First-principles data

With r2SCAN, we obtain for Y6MgRu5 (space group Immm, No. 71) a unit cell volume (24 atoms) of 490.6 Å³ and a volume per atom of 20.44 Å³. With r2SCAN, we obtain for CsPd3HgS2 (space group R-3m, No. 166) a unit cell volume (hexagonal axes, Z = 3) of 570.4 Å³. With r2SCAN, we obtain for Al2GeS (space group I-42d) a unit-cell volume (16 atoms) of 350.2 Å³. With SevenNet-l3i5 (machine-learned potential), we obtain for GeSi8C (space group R3m, No. 160) a unit-cell volume (hexagonal axes, 30 atoms) of 562.1 Å³. Calculations on Pt2LiIn (space group P4/mmm, No. 123) with PBEsol yield a cell volume V of 61.00 Å³, a number of formula units Z of 1 and a volume per atom of 15.25 Å³. With SevenNet-l3i5 (machine-learned potential), we obtain for SiCO4 (space group Cc, No. 9) a unit-cell volume (24 atoms) of 264.1 Å³. Calculations on Al8P2As4BiSb (space group I-42m, No. 121) with PBEsol yield a volume of the conventional unit cell of 767.1 Å³ and a number of formula units Z of 2. Calculations on M'-YTaO4 (space group P2/c) with PBE yield a unit cell volume (Z = 2) of 150.7 Å³ and a volume per atom of 12.56 Å³. Calculations on Li2TlGaSe4 (space group Aem2) with PET-OMAD-S (machine-learned potential) yield a cell volume V (Z = 4) of 799.1 Å³. With PBEsol, we obtain for LaSn2TaO6 (space group R-3, No. 148) a volume of the unit cell (hexagonal axes, 30 atoms) of 449.9 Å³. With PBE, we obtain for HgZn4S5 (space group I-4m2) a unit cell volume of 428.2 Å³ and a number of formula units Z of 2. Calculations on In3AlAs2P2 (space group Pmm2, No. 25) with HSE06 yield a cell volume of 204.4 Å³, a number of formula units Z of 1 and a volume per atom of 25.55 Å³. Calculations on NaLaAu4O8 (space group I-4) with MACE-MPA-0+D3(BJ) (machine-learned potential) yield a volume of the conventional unit cell of 384.8 Å³, a number of formula units Z of 2 and a volume per atom of 13.74 Å³. Calculations on V3S2 (space group I4/mmm, No. 139) with rev-vdW-DF2 yield a cell volume V (Z = 2) of 147.0 Å³. With r2SCAN, we obtain for Cu4SiGeTe6 (space group Cm, No. 8) a unit cell volume (24 atoms) of 634.3 Å³ and a volume per atom of 26.43 Å³. With rev-vdW-DF2, we obtain for alpha-Cd3P2 (space group P42/nmc) a unit-cell volume (Z = 8) of 955.6 Å³. Calculations on Au3InBi (space group P3m1, No. 156) with r2SCAN yield a unit cell volume (5 atoms) of 115.9 Å³ and a volume per atom of 23.19 Å³. With MACE-MPA-0 (machine-learned potential), we obtain for KYbS2 (space group P6_3/mmc, No. 194) (remark: doubtful: it relaxed to a cell whose proportions differ from the given one's by over 8%) a volume of the conventional unit cell (8 atoms) of 212.7 Å³. Calculations on ZnNi (space group R-3m, No. 166) with PBEsol yield a cell volume V (hexagonal axes, 18 atoms) of 221.0 Å³ and a volume per atom of 12.28 Å³. Calculations on MgHg5SeTe5 (space group P3m1, No. 156) with PBEsol yield a conventional cell volume of 398.8 Å³ and a number of formula units Z of 1. With PBEsol, we obtain for MgIn2SeSTe2 (space group P1, No. 1) a unit cell volume of 213.9 Å³, a number of atoms in the cell of 7 and a volume per atom of 30.55 Å³. With r2SCAN, we obtain for ZrPdSb (space group Pnma, No. 62) a conventional cell volume (Z = 4) of 236.5 Å³ and a volume per atom of 19.71 Å³. Calculations on FeNi6Cu (space group P4/mmm) with PET-OMat-S (machine-learned potential) yield a cell volume (8 atoms) of 87.76 Å³. With PBE+rVV10L, we obtain for CoNi2Al3 (space group P4/mmm, No. 123) a volume of the conventional unit cell (6 atoms) of 71.13 Å³. Calculations on BiSc2F3 (space group P4/nmm, No. 129) with r2SCAN+rVV10 yield a volume of the unit cell (Z = 2) of 182.8 Å³ and a volume per atom of 15.23 Å³. Calculations on Li4HfS4 (space group I-42m, No. 121) with PBEsol+SOC yield a unit cell volume (Z = 2) of 382.5 Å³ and a volume per atom of 21.25 Å³. Calculations on CrNb12O8 (space group P4/mmm, No. 123) with r2SCAN yield a conventional cell volume (Z = 1) of 290.4 Å³. Calculations on Rb2CoMnBr6 (space group P-1, No. 2) with r2SCAN+U+rVV10 yield a unit cell volume (Z = 1) of 287.7 Å³. With HSE06, we obtain for CsRbHfCl2I4 (space group Cm, No. 8) a cell volume (Z = 2) of 753.3 Å³. With LDA, we obtain for zinc-blende gallium antimonide (space group F-43m, No. 216) a cell volume (Z = 4) of 220.9 Å³. With r2SCAN, we obtain for B2N (space group I-4m2, No. 119) a unit cell volume of 43.74 Å³ and a number of atoms in the cell of 6. With PBE+U, we obtain for Cs3YV2O8 (space group P-3m1, No. 164) a unit cell volume (14 atoms) of 279.4 Å³.